Compound	Space group	System	Theory	Result
rhombohedral RbBr$_3$	R$\bar{3}$m	at the lattice parameters of KBr$_3$	MS2	calculated bandgap energy 2.58 eV
monoclinic CaCuVTe$_3$	P2$_1$/m	at a temperature of 300 K	r2SCAN+rVV10	phonon frequency below which 50% of the heat is carried for a grain size of 100 nm 40 cm⁻¹; phonon frequency below which 90% of the heat is carried for a grain size of 100 nm 102 cm⁻¹
cubic Mo$_6$RuGa	Pm$\bar{3}$	-	DFT-r2SCAN	per-atom electron population of the occupied Mo(4d) states 5.2; mean energy of the filled molybdenum 4d states measured from the Fermi level -2.73 eV; per-atom electron population of the occupied Ru(4d) states 7.1; mean energy of the filled ruthenium 4d states measured from the Fermi level -3.03 eV; per-atom electron population of the occupied Ga(4s) states 1.0; mean energy of the filled gallium 4s states measured from the Fermi level -7.75 eV
monoclinic CsAlP$_2$Se$_6$S	C2	-	r2SCAN+rVV10 shifted to the HSE06 gap	refractive index in the long-wavelength limit 2.40; electronic dielectric constant 5.78; real refractive index (589 nm) 2.60; birefringence in the long-wavelength limit 0.193; Δn(589 nm) 0.291; absorption threshold for vertical transitions at α = 1 μm⁻¹ 2.71 eV
monoclinic Cd$_2$Ge$_2$As$_3$P	C2	holes	HSE06 + SOC	largest ratio of power factor to scattering time at 300 K with a thermopower of at least 100 μV/K in magnitude 4.9 ×10¹⁰ W/(m K² s); largest ratio of power factor to scattering time at 600 K with a thermopower of at least 100 μV/K in magnitude 25 ×10¹⁰ W/(m K² s)
Na2CaMgAs2	P-4m2	-	PET-OMat-S (machine-learned potential)	polycrystalline shear modulus in the Voigt-Reuss-Hill approximation 9.83 GPa; Young's modulus E in the Hill approximation 26.29 GPa; elastic modulus C$_{11}$ 53.28 GPa; elastic modulus C$_{12}$ 6.41 GPa; elastic modulus C$_{13}$ 18.02 GPa; elastic modulus C$_{33}$ 52.32 GPa
monoclinic NaAuS$_3$	C2/c	-	DFT-r2SCAN	VB1–VB2 splitting 0.47 eV
monoclinic La$_5$Pt$_2$Ge$_5$	C2/m	-	DFT-r2SCAN	C$_{11}$ 126 GPa; C$_{12}$ 62.1 GPa; C$_{13}$ 39.5 GPa; C$_{22}$ 134 GPa; C$_{23}$ 59.6 GPa; C$_{33}$ 90.3 GPa